Formula	Space group	System	Method	Remark	Formation energy [eV per atom]	expt.
monoclinic BaNi2Sb2	C2/m	-	r²SCAN	-	-0.60	-
CsAg2TcCl8	P-1	-	r²SCAN+rVV10	-	-1.11	-
Y3IrAg	Fmmm	-	r²SCAN	-	-0.53	-
monoclinic Nb4S5Se3	Cm	Cm order with 58% unlike pairs	DFT-LDA	doubtful: it includes the strain energy of another functional's geometry	-1.03	-
ScF3	Pm-3m	-	PBE+D3	-	-3.96	formation enthalpy -1611.7 kJ/mol (298.15 K)
hexagonal Al4C6Si3	P63mc	no spin	r²SCAN	-	-0.18	-
monoclinic N6Rb2Re2Th	C2/m	-	r²SCAN	-	-0.69	-
trigonal CHfSSc	P-3m1	-	r²SCAN	-	-1.52	-